MnPt5Se (manganese platinum selenide) [P4/mmm, no. 123] / r2SCAN / abs(m_spin) on Mn (SOC) 4.18 μB
Cu2InBS4 [I-4] / r2SCAN / highest principal lattice thermal conductivity (LTC) at 300 K from an r2SCAN phonon BTE calculation 4.37 W/m·K
Fe-Ni compound FeNi [C2/m, no. 12] / r2SCAN / Re(ε) at 633 nm -7.6 / absorptive part ε2 of the complex permittivity for 633 nm light 25
hexagonal perovskite Ba3ErRu2O9 / r2SCAN / avg. on-site spring constant k of Ba 79 N/m / avg. on-site spring constant k of Er 267 N/m / avg. on-site spring constant k of Ru 560 N/m / avg. on-site spring constant k of O 172 N/m
AgPbScF6 (silver lead scandium fluoride) [P-31c, no. 163] / r2SCAN / average QTAIM atomic volume of Ag 20.9 Å³ / average QTAIM atomic volume of Pb 22.8 Å³ / average QTAIM atomic volume of Sc 8.1 Å³ / average QTAIM atomic volume of F 16.2 Å³
Mg-In-Sn compound MgIn12Sn3 [P4/mmm, no. 123] / r2SCAN / unscreened plasma energy of the conduction electrons 7.60 eV / unscreened plasma energy (minimum over polarisation directions) 6.89 eV / lowest bulk plasmon energy 11.52 eV / −Re(ε)/Im(ε) at a wavelength of 633 nm 2.2 / solar absorptance of an opaque sample 11 % / T_lum (film thickness 10 nm) 13 %
Ba2FeV2O9 [P21/m] / r2SCAN+U shifted to the HSE06 gap / computed offset of the absorption onset above the band gap 0.39 eV / threshold energy for direct absorption of 10 per micrometer 3.42 eV / α_dir(589 nm) 0.20 per μm / theoretical maximum power conversion efficiency of a 0.5 μm thick solar cell from direct absorption 15.5 %
NbSe2(0001) [P63/mmc]/Ag3AsS4(110) [Pmn21] junction / r2SCAN+rVV10 / shortest interatomic distance across the interface 2.68 Å / interface dipole 0.0555 eV
Cr-Mn-Rh-Zn compound CrMnRhZn [F-43m, no. 216] / r2SCAN + SOC / spin magnetization 0.05 T
Ga2GeSe [I-42d], Ga vacancy / r2SCAN with HSE06 band edges / (+1/-1) charge transition level above the VBM 0.27 eV / (+1/-1) charge transition level below the CBM 0.92 eV / (-1/-2) charge transition level above the VBM 1.08 eV / (-1/-2) charge transition level below the CBM 0.12 eV
trizinc diantimonide [C2/m, no. 12], NM calculation / r2SCAN+rVV10 / average volume per atom 24.4 Å3/atom
Y2Rh2Si (yttrium rhodium silicide) [C2/c, no. 15] / r2SCAN / modulus of rigidity 32.6 GPa / E-modulus 89.2 GPa / Poisson ratio 0.37 / density 7.03 g/cm3 / bulk modulus −V(∂P/∂V) 114 GPa / elastic anisotropy index Aᵁ 1.3
ScGaAl2N4 (scandium gallium aluminum nitride) [P3m1, no. 156], -1.5% axial strain along [0001] at fixed cross-section / LDA / computed electronic band gap 2.95 eV
Sc-Mn-Ga compound ScMnGa2 [Cmcm, no. 63] / r2SCAN + SOC / MCA constant 0.18 MJ/m³ / anisotropy energy E_ani 0.075 meV per magnetic atom / anisotropy field 0.81 T / hardness parameter κ 0.86 / theoretical limit of the magnetic energy product (BH)_max 61 kJ/m³ / spin magnetization 0.55 T
Zr-Cu-Zn compound ZrCu2Zn20 [Fd-3m, no. 227] / r2SCAN / shortest Cu–Zn distance 2.44 Å / shortest Zn–Zn distance 2.51 Å / shortest Zr–Zn distance 2.99 Å
Ca6AsP2I3 [C2/m, no. 12] / r2SCAN+rVV10 / elastic constant C44 21.8 GPa / elastic constant C55 21.8 GPa / elastic constant C66 28.8 GPa / elastic constant C15 -3.6 GPa / elastic constant C25 3.6 GPa / elastic constant C35 0.0 GPa